DFT results

Calculations on ScTaO3S (C2/m) with PET-MAD, harmonic, at constant volume, on a structure that the potential relaxed and DFT didn't yield a harmonic heat capacity at 298 K by a learned potential of 115.2 J/(mol K).
Calculations on Mg$_{8}$Cd$_{16}$Zn$_{7}$MnSe$_{32}$ (I$\bar{4}$) (element: Mn) with a learned potential, harmonic, at constant volume, without any electrons' part, on a structure that the potential relaxed and DFT didn't yield a harmonic heat capacity at 298 K by a learned potential of 1510 J/(mol K).
With PET-OMat, harmonic, at constant volume, on a structure that the potential relaxed and DFT didn't, we obtain for Nd$_{2}$Tb$_{4}$O$_{8}$(O$_{2}$) (P2/m) a harmonic heat capacity at 298 K by a learned potential of 330 J/(mol K).
With PET-MAD, harmonic, at constant volume, on a structure that the potential relaxed and DFT didn't, we obtain for Ta$_{2}$RhZn (P4/nmm) a harmonic heat capacity at 298 K by a learned potential of 96.0 J/(mol K).
With PET-MAD, harmonic, at constant volume, on a structure that the potential relaxed and DFT didn't, we obtain for Sr2ZnO2(SeO4) (P21) a harmonic heat capacity at 298 K by a learned potential of 196 J/(mol K).
Calculations on Au2SnO4 (Amm2) with PET-MAD, harmonic, at constant volume, on a structure that the potential relaxed and DFT didn't yield a harmonic heat capacity at 298 K by a learned potential of 135.8 J/(mol K).
With PET-MAD, harmonic, at constant volume, on a structure that the potential relaxed and DFT didn't, we obtain for MgHg3O4 (C2) a harmonic heat capacity at 298 K by a learned potential of 165.6 J/(mol K).
With PET-MAD, harmonic, at constant volume, on a structure that the potential relaxed and DFT didn't, we obtain for Be$_{3}$Sb$_{2}$P$_{4}$ (C2/m) a harmonic heat capacity at 298 K by a learned potential of 180.0 J/(mol K).